Computed values

| formula | space group | method | result |
|---|---|---|---|
| IrMnTi2 | P4/mmm | DFT (r2SCAN) | interband contribution to ε2 at 3 eV 27; interband contribution to ε2 at 5 eV 15 |
| GaMn3N | Pm-3m | DFT (r2SCAN) | interband contribution to ε2 at 3 eV 13; interband contribution to ε2 at 5 eV 7.5 |
| La3Ge3Si | Imm2 | DFT (r2SCAN) | interband contribution to ε2 at 0.5 eV 43; interband contribution to ε2 at 0.75 eV 29; interband contribution to ε2 at 1 eV 29; interband contribution to ε2 at 1.25 eV 27; interband contribution to ε2 at 1.5 eV 20; interband contribution to ε2 at 2 eV 14 |
| Ca2Pt6Sb | C2/m | DFT (r2SCAN) | interband contribution to ε2 at 0.5 eV 56; interband contribution to ε2 at 0.75 eV 47; interband contribution to ε2 at 1 eV 42; interband contribution to ε2 at 1.25 eV 37; interband contribution to ε2 at 1.5 eV 30; interband contribution to ε2 at 2 eV 18 |
| Sn5Te6 | C2/m | r2SCAN+rVV10 | interband contribution to ε2 at 3 eV 20; interband contribution to ε2 at 5 eV 3.7 |
| Mn5FeCo4 | P4/mmm | DFT (r2SCAN) | interband contribution to ε2 at 3 eV 23; interband contribution to ε2 at 5 eV 6.4 |
| Ag2PdPt3 | P-3m1 | DFT (r2SCAN) | interband contribution to ε2 at 0.5 eV 78; interband contribution to ε2 at 0.75 eV 61; interband contribution to ε2 at 1 eV 35; interband contribution to ε2 at 1.25 eV 28; interband contribution to ε2 at 1.5 eV 24; interband contribution to ε2 at 2 eV 16 |
| LaZn2 | P6/mmm | DFT (r2SCAN) | interband contribution to ε2 at 0.5 eV 47; interband contribution to ε2 at 0.75 eV 37; interband contribution to ε2 at 1 eV 35; interband contribution to ε2 at 1.25 eV 37; interband contribution to ε2 at 1.5 eV 25; interband contribution to ε2 at 2 eV 16 |
| Ta5Nb2 | I4/mmm | DFT (r2SCAN) | interband contribution to ε2 at 0.5 eV 34; interband contribution to ε2 at 0.75 eV 11; interband contribution to ε2 at 1 eV 8.2; interband contribution to ε2 at 1.25 eV 9.0; interband contribution to ε2 at 1.5 eV 8.7; interband contribution to ε2 at 2 eV 8.1 |
| Mn5Nb4Ti | P4/mmm | DFT (r2SCAN) | interband contribution to ε2 at 0.5 eV 16; interband contribution to ε2 at 0.75 eV 11; interband contribution to ε2 at 1 eV 17; interband contribution to ε2 at 1.25 eV 24; interband contribution to ε2 at 1.5 eV 33; interband contribution to ε2 at 2 eV 46 |
| Ca2IrCuAl | Imm2 | DFT (r2SCAN) | interband contribution to ε2 at 3 eV 8.8; interband contribution to ε2 at 5 eV 3.8 |
| Zr5In2Si2 | Cmce | DFT (r2SCAN) | interband contribution to ε2 at 0.5 eV 52; interband contribution to ε2 at 0.75 eV 42; interband contribution to ε2 at 1 eV 34; interband contribution to ε2 at 1.25 eV 24; interband contribution to ε2 at 1.5 eV 23; interband contribution to ε2 at 2 eV 20 |
| Au3BiIn4Sr2 | P-4m2 | DFT (r2SCAN) | interband contribution to ε2 at 0.5 eV 70; interband contribution to ε2 at 0.75 eV 68; interband contribution to ε2 at 1 eV 42; interband contribution to ε2 at 1.25 eV 28; interband contribution to ε2 at 1.5 eV 22; interband contribution to ε2 at 2 eV 16 |
| La2PtZn7 | P-4m2 | DFT (r2SCAN) | interband contribution to ε2 at 0.5 eV 111; interband contribution to ε2 at 0.75 eV 54; interband contribution to ε2 at 1 eV 36; interband contribution to ε2 at 1.25 eV 28; interband contribution to ε2 at 1.5 eV 23; interband contribution to ε2 at 2 eV 14 |
| Ag5Au2Ga2 | C2/m | DFT (r2SCAN) | interband contribution to ε2 at 0.5 eV 90; interband contribution to ε2 at 0.75 eV 45; interband contribution to ε2 at 1 eV 33; interband contribution to ε2 at 1.25 eV 24; interband contribution to ε2 at 1.5 eV 15; interband contribution to ε2 at 2 eV 9.9 |
| PdTmZn | Pnma | DFT (r2SCAN) | interband contribution to ε2 at 3 eV 9.9; interband contribution to ε2 at 5 eV 5.5 |
| Mg2NiIr | Fm-3m | DFT (r2SCAN) | interband contribution to ε2 at 0.5 eV 41; interband contribution to ε2 at 0.75 eV 39; interband contribution to ε2 at 1 eV 33; interband contribution to ε2 at 1.25 eV 26; interband contribution to ε2 at 1.5 eV 21; interband contribution to ε2 at 2 eV 14 |
| AgBaPtSr | Amm2 | DFT (r2SCAN) | interband contribution to ε2 at 3 eV 8.7; interband contribution to ε2 at 5 eV 3.7 |
| Ru4SiTi3 | R-3m | DFT (r2SCAN) | interband contribution to ε2 at 0.5 eV 0.62; interband contribution to ε2 at 0.75 eV 0.22; interband contribution to ε2 at 1 eV 4.8; interband contribution to ε2 at 1.25 eV 14; interband contribution to ε2 at 1.5 eV 25; interband contribution to ε2 at 2 eV 40 |
| ordered In0.8Ga0.2 | P4/nbm | DFT (r2SCAN) | interband contribution to ε2 at 3 eV 7.5; interband contribution to ε2 at 5 eV 1.7 |
| La3Mg2Pd4 | C2/m | DFT (r2SCAN) | interband contribution to ε2 at 3 eV 9.2; interband contribution to ε2 at 5 eV 6.8 |
| RhInGa3 | P1 | DFT (r2SCAN) | interband contribution to ε2 at 0.5 eV 60; interband contribution to ε2 at 0.75 eV 46; interband contribution to ε2 at 1 eV 46; interband contribution to ε2 at 1.25 eV 41; interband contribution to ε2 at 1.5 eV 32; interband contribution to ε2 at 2 eV 23 |
| P2Ti2W | P4/mbm | DFT (r2SCAN) | interband contribution to ε2 at 0.5 eV 54; interband contribution to ε2 at 0.75 eV 68; interband contribution to ε2 at 1 eV 46; interband contribution to ε2 at 1.25 eV 39; interband contribution to ε2 at 1.5 eV 30; interband contribution to ε2 at 2 eV 19 |
| GaIr2Ni | P4/mmm | DFT (r2SCAN) | interband contribution to ε2 at 3 eV 17; interband contribution to ε2 at 5 eV 6.9 |
| C2Hf4SSb | P-6m2 | DFT (r2SCAN) | interband contribution to ε2 at 0.5 eV 43; interband contribution to ε2 at 0.75 eV 40; interband contribution to ε2 at 1 eV 34; interband contribution to ε2 at 1.25 eV 29; interband contribution to ε2 at 1.5 eV 27; interband contribution to ε2 at 2 eV 15 |
| Au4Ge3La2Sb | P-4m2 | DFT (r2SCAN) | interband contribution to ε2 at 0.5 eV 60; interband contribution to ε2 at 0.75 eV 42; interband contribution to ε2 at 1 eV 28; interband contribution to ε2 at 1.25 eV 31; interband contribution to ε2 at 1.5 eV 25; interband contribution to ε2 at 2 eV 22 |
| AgGa3Y2 | P6_3/mmc | DFT (r2SCAN) | interband contribution to ε2 at 0.5 eV 56; interband contribution to ε2 at 0.75 eV 25; interband contribution to ε2 at 1 eV 34; interband contribution to ε2 at 1.25 eV 34; interband contribution to ε2 at 1.5 eV 32; interband contribution to ε2 at 2 eV 17 |
| CaPd2Zn2 | I4/mmm | DFT (r2SCAN) | interband contribution to ε2 at 3 eV 5.8; interband contribution to ε2 at 5 eV 4.3 |
| Ge2La3Pd7 | I4/mmm | DFT (r2SCAN) | interband contribution to ε2 at 3 eV 12; interband contribution to ε2 at 5 eV 7.9 |
| AlB6Ta2 | P6/mmm | DFT (r2SCAN) | interband contribution to ε2 at 0.5 eV 56; interband contribution to ε2 at 0.75 eV 35; interband contribution to ε2 at 1 eV 33; interband contribution to ε2 at 1.25 eV 22; interband contribution to ε2 at 1.5 eV 22; interband contribution to ε2 at 2 eV 23 |
| AgBaPtSb2 | P4/nmm | r2SCAN+rVV10 | interband contribution to ε2 at 3 eV 11; interband contribution to ε2 at 5 eV 7.1 |
| LiRh3Si2 | P-3m1 | DFT (r2SCAN) | interband contribution to ε2 at 0.5 eV 12; interband contribution to ε2 at 0.75 eV 20; interband contribution to ε2 at 1 eV 23; interband contribution to ε2 at 1.25 eV 22; interband contribution to ε2 at 1.5 eV 19; interband contribution to ε2 at 2 eV 14 |